HSE gives ZnBe3Se4 (space group Pmm2, No. 25) a magnetic moment of 0.00 μB/formula unit.
v2-sregTM gives HfZrTiVTe8 (space group Cm) (remark: another spin order may be lower) a total magnetic moment per formula unit of 1.45 μB.
r²SCAN+rVV10 gives HgCd2BeTe4 (space group Pmc21, No. 26) a total magnetic moment of 0.00 μB/formula unit.
GGA-PBEsol predicts that Pb2RuSnO6 (space group I4/m, No. 87) (remark: another spin order may be lower) has a magnetic moment per formula unit of 2.01 μB.
AM05 predicts that BaIr (space group R-3m) (remark: doubtful) has a magnetic moment of 0.00 μB per formula unit.
r²SCAN predicts that Ba2Ca3B2C3N4 (space group Fmmm, No. 69) has a magnetic moment of 0.00 μB per formula unit.
r²SCAN+U+rVV10 gives NaMnCl3 (space group R3c) a magnetic moment per formula unit of 0.00 μB.
r²SCAN+rVV10 gives Li4CuZnGe2 (space group P-4m2, No. 115) a total magnetic moment of 0.00 μB per formula unit.